Calculated properties

Task: estimate the r2SCAN+rVV10 result for MnSmSi (space group #129).
Answer: cell volume V 120.5 Å³ and number of atoms in the cell 6